DFT results

* YAl3Ge3 (R-3): DFT (r2SCAN) reflectance at a wavelength of 450 nm 52 %, reflectance at a wavelength of 550 nm 46 %, reflectance at a wavelength of 633 nm 44 %, reflectance at a wavelength of 650 nm 45 %
* single-layer WSSe (S side down)/ZrC(100) interface: r2SCAN+rVV10 rigid work of separation 0.557 J/m², interlayer distance 3.043 Å, WF of the contact 4.019 eV, VL shift on addition of the two-dimensional layer -0.487 eV
* tetragonal Ta₃Pd₂ (I4/mmm), -2% (001) biaxial strain: DFT (PBEsol) lowest optical-branch frequency at the BZ center (negative for an imaginary mode) 104.9 cm-1
* trigonal CaBeZnTe₃ (P3m1): PET-MAD-S 1.6 (machine-learned potential) mean atomic volume 30.8 Å^3/atom
* CmBO3 (Pnma): DFT (r2SCAN) size of the spin moment μ_S per curium atom with spin-orbit interaction included 6.29 μ_B
* MnCrV4O12 (P1): hybrid DFT (HSE06) maximum absolute local magnetic moment on Mn (atomic-sphere integration) 4.06 μ_B, maximum absolute local magnetic moment on Cr (atomic-sphere integration) 2.45 μ_B, maximum absolute local magnetic moment on V (atomic-sphere integration) 0.72 μ_B
* monoclinic Zr₆C₂NS₃ (C2/m): DFT (r2SCAN) unscreened Drude plasma frequency ħω_p 4.04 eV, smallest principal Drude plasma energy ħω_p 1.42 eV, lowest bulk plasmon energy 20.20 eV, fraction of incident sunlight absorbed by an opaque specimen 47 %, VLT (10 nm film) 42 %, hyperbolic spectral bandwidth Δ(ħω) 0.13 eV
* hexagonal Zr₄ZnC₂Bi (P-6m2): DFT (r2SCAN) density of states within about 0.2 eV of the Fermi energy 0.528 states/eV per atom
* orthorhombic Ta₅Nb₇ (Cmmm): DFT (r2SCAN) imaginary dielectric function ε_2 (interband only) at 3 eV 19, imaginary dielectric function ε_2 (interband only) at 5 eV 22
* hexagonal Sn (P6/mmm): DFT (r2SCAN) incompressibility 54 GPa; vs experimental value: Sn (I41/amd): bulk modulus 52.9 GPa
* monoclinic K₃LaBi₂Se₆ (C2/m): r2SCAN+rVV10 mean atomic volume 30.6 Å^3/atom
* tetragonal Ta₅Mn₄Ru (P4/mmm): DFT (r2SCAN) plasma frequency 4.07 eV, root mean square (RMS) electron velocity on the Fermi surface 5.83 ×10⁵ m/s, ρλ 17.9 ×10⁻¹⁶ Ω m², lowest free-carrier plasma energy 3.41 eV, ω_p,max 4.37 eV, ρλ along the most favorable axis 15.4 ×10⁻¹⁶ Ω m²
* rhombohedral LaNiPdZn (R3m): DFT (r2SCAN) imaginary dielectric function ε_2 (interband only) at 0.5 eV 66, imaginary dielectric function ε_2 (interband only) at 0.75 eV 53, imaginary dielectric function ε_2 (interband only) at 1 eV 30, imaginary dielectric function ε_2 (interband only) at 1.25 eV 21, imaginary dielectric function ε_2 (interband only) at 1.5 eV 21, imaginary dielectric function ε_2 (interband only) at 2 eV 20
* rhombohedral Mn₃Pd₅Sn₂ (R-3m): DFT (r2SCAN) modulus of elasticity in shear 29 GPa, elastic modulus (E) 81 GPa
* NaTeF5 (Pbcm): r2SCAN+rVV10 volumetric mass density 4.13 g/cm^3, E_compound − E_competing phases 5 meV atom⁻¹, cohesive energy (E_coh) 3.70 eV atom⁻¹
* tetragonal SrCa₂Ag (P4mm): HSEsol density of states within about 0.2 eV of the Fermi energy 0.824 states/eV per atom, average Fermi velocity 3.957 10⁵ m/s
* Ag3Zn2SbO6 (R-3c): DFT (r2SCAN) volumetric mass density 7.12 g/cm^3, E_compound − E_competing phases -55 meV atom⁻¹, cohesive energy (E_coh) 3.72 eV atom⁻¹
* rhombohedral MgHg₃S₄ (R3m), +2.4% (0001) biaxial strain: evGW0@r2SCAN computed band-gap energy 0.70 eV
* triclinic KMo₂Br₁₁ (P-1): r2SCAN+U+rVV10 energy separation between the spin-up and spin-down valence band maxima 0.29 eV, opposite-spin conduction band edge above the CBM 1.87 eV
* monoclinic CaRu(PO₄)₂ (C2/m): DFT (r2SCAN) NN P–O separation 1.50 Å, NN Ru–O separation 1.93 Å, NN Ca–O separation 2.34 Å
* BaSr3Cu4 (P3m1): r2SCAN+rVV10 elastic constant C11 52.6 GPa, elastic constant C12 21.4 GPa, elastic constant C13 11.1 GPa, elastic constant C33 34.0 GPa, elastic constant C44 5.4 GPa
* hexagonal Mo₄AlGeC₂ (P-6m2): DFT (r2SCAN) hyperbolic spectral bandwidth Δ(ħω) 0.00 eV, average interband dielectric loss factor ε″ over the 800–2500 nm band 35
* cubic CmO₂ (Fm-3m), ε_biax = -1.5% in the (111) plane, all other strains zero: PBEsol+U (remark: doubtful) computed band-gap energy 0.00 eV
* CaYCuZn (P4mm): DFT (r2SCAN) Ca 3d partial density of states at the Fermi level per eV per Ca atom 0.58, Y 4d partial density of states at the Fermi level per eV per Y atom 0.81, Cu 3d partial density of states at the Fermi level per eV per Cu atom 0.070, Zn 3d partial density of states at the Fermi level per eV per Zn atom 0.008